Computed values

NbCs2Se2S (C2/m)
functional: r²SCAN+rVV10
formation energy from the elements: -1.38 eV per atom

CoNiGaAs (cobalt nickel gallium arsenide) (Pmn2_1), non-spin-polarized
functional: r²SCAN
formation energy from the elements: -0.24 eV per atom

MoSnO2 (molybdenum tin oxide) (C2/m)
functional: HSE
remark: doubtful: it includes the strain energy of another functional's geometry
formation energy from the elements: -1.20 eV per atom

Sc4TiMnCo6 (P-3m1)
functional: PET-OMat-S (machine-learned potential)
formation energy from the elements: -0.33 eV per atom

CaHgIn2F10 (calcium mercury indium fluoride) (P-1)
functional: GGA-PBEsol
formation energy from the elements: -2.52 eV per atom

ordered Ta0.75Nb0.25N (Imm2)
functional: GGA-PBEsol
formation energy from the elements: -1.37 eV per atom

CdZn4O5 (Pna21)
functional: r²SCAN
formation energy from the elements: -1.54 eV per atom

C3H4N4O2 (P21/c)
functional: r²SCAN+rVV10
formation energy from the elements: -0.29 eV per atom

ordered GeTe0.5Se0.5 (R-3m)
functional: HSE
formation energy from the elements: -0.08 eV per atom

SrCu2ZnAl (Imm2)
functional: r²SCAN
formation energy from the elements: -0.15 eV per atom

Li6GeTe (I4_1/amd)
functional: r²SCAN+rVV10
formation energy from the elements: -0.64 eV per atom

C9H9F3N2O3S (P2_1)
functional: r²SCAN+rVV10
formation energy from the elements: -0.53 eV per atom

Hf2Nb2C3 (hafnium niobium carbide) (C2/m)
functional: r²SCAN
formation energy from the elements: -0.93 eV per atom

La2LiCuSi2 (lanthanum lithium copper silicide) (P-6m2)
functional: r²SCAN+D4
formation energy from the elements: -0.62 eV per atom

CsCl-type TlI (Pm-3m)
functional: HSEsol
formation energy from the elements: -0.65 eV per atom
experimental value: TlI (Cmcm): formation enthalpy -123.8 kJ/mol, or -0.6416 eV/atom (298 K)

ReWTeSe3 (Pmn2_1)
functional: SevenNet-l3i5 (machine-learned potential)
remark: doubtful: it includes the strain energy of another functional's geometry
formation energy from the elements: -0.27 eV per atom

PrNd6Se8 (Fm-3m)
functional: r²SCAN+rVV10
formation energy from the elements: -2.16 eV per atom

Pu2N2F (C2/m)
functional: r²SCAN
formation energy from the elements: -2.16 eV per atom

NaVS2 (sodium vanadium sulfide) (R3m)
functional: r²SCAN
formation energy from the elements: -1.31 eV per atom

BaMnGaF7 (barium manganese gallium fluoride) (C2/c)
functional: r²SCAN+U
formation energy from the elements: -3.37 eV per atom

MgCu2SnTe4 (magnesium copper tin telluride) (I-42m)
functional: r²SCAN
formation energy from the elements: -0.38 eV per atom

ordered LaTe0.25S0.75 (R-3m)
functional: LDA
formation energy from the elements: -2.12 eV per atom

Rb2NiS2 (rubidium nickel sulfide) (Immm)
functional: r²SCAN
formation energy from the elements: -1.01 eV per atom

GeAsTe3 (P21/m)
functional: HSE06+D3
formation energy from the elements: 0.02 eV per atom